half-Heusler TiFeSb | r2SCAN meta-GGA | total spin moment: 0.98 μB/formula unit